First-principles data

Calculations on amorphous Ge37As26Ga6S31 with r2SCAN+rVV10 (remark: a learned potential made the glass) yield a lattice vibrational entropy at 300 K of 4.04 k_B per atom and a ZPE of 34.6 meV per atom.
Calculations on amorphous 50.3PbO·29.9GeO2·12.6Bi2O3·7.2Nb2O5 with r2SCAN+rVV10 (remark: a learned potential made the glass) yield a lattice vibrational entropy at 300 K of 3.32 k_B per atom and a ZPE of 57.1 meV per atom.
With r2SCAN+rVV10, we obtain for amorphous 62Al2O3·38La2O3 (remark: a learned potential made the glass) a lattice vibrational entropy at 300 K of 2.24 k_B per atom and a ZPE of 75.4 meV per atom.
Calculations on amorphous 94.2SiO2·5.8Al2O3 with r2SCAN+rVV10 (remark: a learned potential made the glass) yield a lattice vibrational entropy at 300 K of 1.67 k_B per atom and a ZPE of 104 meV per atom.
Calculations on amorphous 52.9ZrO2·41.3TiO2·5.8Nb2O5 with r2SCAN+rVV10 (remark: a learned potential made the glass) yield a lattice vibrational entropy at 300 K of 2.16 k_B per atom and a ZPE of 71.8 meV per atom.
With r2SCAN+rVV10, we obtain for amorphous Al86Mg14 oxide (remark: a learned potential made the glass) a lattice vibrational entropy at 300 K of 1.61 k_B per atom and a ZPE of 89.4 meV per atom.
With r2SCAN+rVV10, we obtain for a-Ge17Se55S28 (remark: a learned potential made the glass) a lattice vibrational entropy at 300 K of 4.62 k_B per atom and a ZPE of 32.3 meV per atom.
Calculations on Fe83Si7B10 metallic glass with r2SCAN (remark: a learned potential made the glass) yield a lattice vibrational entropy at 300 K of 3.15 k_B per atom and a ZPE of 44.6 meV per atom.
Calculations on Zr55Cu30Al10Ni5 metallic glass with r2SCAN (remark: a learned potential made the glass) yield a lattice vibrational entropy at 300 K of 4.34 k_B per atom and a ZPE of 28.6 meV per atom.
Calculations on a-Ge8Sb36Te56 with r2SCAN+rVV10 (remark: a learned potential made the glass) yield a lattice vibrational entropy at 300 K of 5.99 k_B per atom and a ZPE of 17.6 meV per atom.
Calculations on a-Sn11As14Te75 with r2SCAN+rVV10 (remark: a learned potential made the glass) yield a lattice vibrational entropy at 300 K of 6.05 k_B per atom and a ZPE of 17.4 meV per atom.
Calculations on a-Si25C48H27 (density 2.115 g/cm³) with r2SCAN+rVV10 (remark: a learned potential made the glass) yield a lattice vibrational entropy at 300 K of 0.957 k_B per atom and a ZPE of 164 meV per atom.
Calculations on a-Al0.43B0.31Si0.18Ba0.08O0.874N0.45 with r2SCAN+rVV10 (remark: a learned potential made the glass) yield a lattice vibrational entropy at 300 K of 1.61 k_B per atom and a ZPE of 105 meV per atom.
Calculations on amorphous 74.2HfO2·25.8Ta2O5 with r2SCAN+rVV10 (remark: a learned potential made the glass) yield a lattice vibrational entropy at 300 K of 2.44 k_B per atom and a ZPE of 69.6 meV per atom.
Calculations on amorphous 62.5SiO2·25Al2O3·12.5GeO2 with r2SCAN+rVV10 (remark: a learned potential made the glass) yield a lattice vibrational entropy at 300 K of 1.76 k_B per atom and a ZPE of 96.8 meV per atom.
Calculations on amorphous Zr63Si23Ba14 oxide with r2SCAN+rVV10 (remark: a learned potential made the glass) yield a lattice vibrational entropy at 300 K of 2.30 k_B per atom and a ZPE of 73.8 meV per atom.
With r2SCAN+rVV10, we obtain for amorphous 56.8ZrO2·18.3Al2O3·24.9HfO2 (remark: a learned potential made the glass) a lattice vibrational entropy at 300 K of 2.12 k_B per atom and a ZPE of 74.3 meV per atom.
With r2SCAN+rVV10, we obtain for a-Ge8Sb39Te53 (remark: a learned potential made the glass) a lattice vibrational entropy at 300 K of 5.98 k_B per atom and a ZPE of 17.5 meV per atom.
Calculations on amorphous 60ZnO·40SnO2 with r2SCAN+rVV10 (remark: a learned potential made the glass) yield a lattice vibrational entropy at 300 K of 2.62 k_B per atom and a ZPE of 62.6 meV per atom.
Calculations on amorphous 39.9Al2O3·51.7ZnO·8.4SiO2 with r2SCAN+rVV10 (remark: a learned potential made the glass) yield a lattice vibrational entropy at 300 K of 2.01 k_B per atom and a ZPE of 81.5 meV per atom.
Calculations on amorphous As15Se51Te34 with r2SCAN+rVV10 (remark: a learned potential made the glass) yield a lattice vibrational entropy at 300 K of 5.56 k_B per atom and a ZPE of 21.8 meV per atom.
Calculations on a-Ge45Sb11Te15Se29 with r2SCAN+rVV10 (remark: a learned potential made the glass) yield a lattice vibrational entropy at 300 K of 5.03 k_B per atom and a ZPE of 24.5 meV per atom.
With r2SCAN+rVV10, we obtain for a-Si73H27 (density 1.958 g/cm³) (remark: a learned potential made the glass) a lattice vibrational entropy at 300 K of 2.06 k_B per atom and a ZPE of 98.6 meV per atom.
Calculations on amorphous 93.6SiO2·6.4Al2O3 with r2SCAN+rVV10 (remark: a learned potential made the glass; the cells have voids) yield a lattice vibrational entropy at 300 K of 1.67 k_B per atom and a ZPE of 104 meV per atom.